First-principles data

Q: What does TPSS give for YLuO$_{3}$ (space group No. 221)?
A: The volume of the unit cell (5 atoms) is 70.78 Å³.

Task: estimate the PET-OMAD-S (machine-learned potential) result for MgLa$_{6}$Ga (space group No. 123).
Answer: volume of the unit cell (Z = 1) 241.0 Å³ and volume per atom 30.12 Å³

Q: What does DFT (PBEsol) give for LaNbO4 (space group I41/a)?
A: The volume of the unit cell (24 atoms) is 331.0 Å³.

Q: What does r2SCAN meta-GGA give for MgZr$_{6}$Sn (space group No. 187)?
A: The volume of the unit cell (Z = 1) is 179.3 Å³.

Task: estimate the PBE0 result for Mg$_{2}$Ti$_{3}$O$_{8}$ (space group No. 2).
Answer: volume of the unit cell 273.5 Å³ and number of atoms in the cell 26

Task: estimate the r2SCAN meta-GGA result for PtCuBe (space group No. 63).
Answer: volume of the unit cell (Z = 4) 138.6 Å³

Task: estimate the HSE06 hybrid DFT result for TiNb$_{5}$Ni$_{9}$ (space group No. 8).
Answer: volume of the unit cell 396.0 Å³ and number of atoms in the cell 30

Task: estimate the r2SCAN meta-GGA result for ZnGeSb (space group P-3m1).
Answer: volume of the unit cell 161.1 Å³ and number of atoms in the cell 6

Task: estimate the DFT (PBEsol) result for Cs$_{2}$Cu$_{2}$TeSe (space group No. 6).
Answer: volume of the unit cell 227.8 Å³ and number of formula units Z 1

Task: estimate the r²SCAN+rVV10 result for La2BiTe5 (space group Amm2).
Answer: volume of the unit cell 524.3 Å³, number of formula units Z 2 and volume per atom 32.77 Å³

Task: estimate the r2SCAN meta-GGA result for Ba$_{4}$Mn$_{3}$TiO$_{12}$ (space group No. 166).
Answer: volume of the unit cell (hexagonal axes, Z = 3) 768.6 Å³

Q: What does r2SCAN meta-GGA give for Sr2Ca2AsBiO (space group I4mm)?
A: The volume of the unit cell (Z = 2) is 376.1 Å³.

Q: What does DFT (PBE) give for SrZrO$_{3}$ (strontium zirconate) (space group No. 63)?
A: The volume of the unit cell (40 atoms) is 566.7 Å³ and the volume per atom is 14.17 Å³.

Task: estimate the r²SCAN+U result for PmCrWO$_{6}$ (space group No. 163).
Answer: volume of the unit cell (18 atoms) 229.7 Å³

Q: What does r²SCAN+SOC give for MgTi4InN2 (space group P-6m2)?
A: The volume of the unit cell (8 atoms) is 115.9 Å³.

Task: estimate the HSE06 hybrid DFT result for TaNbNiAl$_{5}$ (space group No. 25).
Answer: volume of the unit cell 121.7 Å³, number of atoms in the cell 8 and volume per atom 15.22 Å³

Task: estimate the DFT (PBE) result for beta-lead dioxide.
Answer: volume of the unit cell (6 atoms) 89.22 Å³

Q: What does DFT (PBE) give for K2TiTe3 (space group Cmc21)?
A: The volume of the unit cell is 929.0 Å³ and the number of atoms in the cell is 24.

Task: estimate the HSE06 hybrid DFT result for AlCrV$_{2}$O$_{6}$ (space group No. 146).
Answer: volume of the unit cell (hexagonal axes, Z = 3) 286.8 Å³

Task: estimate the r2SCAN meta-GGA result for Ag$_{3}$Zn$_{6}$Ga$_{2}$BO$_{12}$ (space group No. 23).
Answer: volume of the unit cell (48 atoms) 569.9 Å³ and volume per atom 11.87 Å³

Task: estimate the MACE-MPA-0 (machine-learned potential) result for RuCo8 (space group I4/mmm).
Answer: volume of the unit cell 203.5 Å³ and number of formula units Z 2

Task: estimate the r2SCAN meta-GGA result for Ca$_{2}$MgHgS$_{4}$ (space group No. 121).
Answer: volume of the unit cell 438.7 Å³, number of formula units Z 2 and volume per atom 27.42 Å³

Q: What does MACE-MPA-0 (machine-learned potential) give for sudburyite (palladium antimonide)?
A: The volume of the unit cell (Z = 2) is 84.59 Å³.

Q: What does r²SCAN+U give for KTlTi2V2O10 (space group Pna21)?
A: The volume of the unit cell (64 atoms) is 967.0 Å³ and the volume per atom is 15.11 Å³.